Simulation summary

Crystal & Space group & lab value & Method & Bulk modulus [GPa] \\
\hline
monoclinic Nb$_{6}$C$_{5}$ & C2/m & - & r2SCAN & 248 \\
RhInSn & F-43m & - & r2SCAN & 113 \\
tungsten aluminum boride MAB phase & - & - & r2SCAN & 245 \\
C$_{10}$H$_{8}$ClN$_{3}$O$_{2}$Zn & P$\bar{1}$ & - & r2SCAN+rVV10 & 16 \\
CoNiSi$_{4}$ & P4/mmm & - & r2SCAN & 189 \\
Mg$_{14}$CrVO$_{16}$ & Pmmm & - & r2SCAN+U & 167 \\
Be$_{2}$SiSe$_{4}$ & I$\bar{4}$ & - & r2SCAN+rVV10 & 62 \\
CdGe4As2 & I41/amd & - & r2SCAN & 63 \\
ordered Sb$_{2}$STe$_{0.5}$Se$_{1.5}$ & Pm & - & rVV10 & 36 \\
Ti4CuO2 & R-3m & - & r2SCAN & 181 \\
Er & P63/mmc & bulk modulus = 44.4 GPa (hexagonal) & PET-OMat, Reuss's bound at 300 K, on a structure that the potential relaxed and DFT didn't & 37 \\
Ag$_{2}$ZnSiS$_{2}$Te$_{2}$ & Fmm2 & - & SevenNet-0 (machine-learned potential) & 44 \\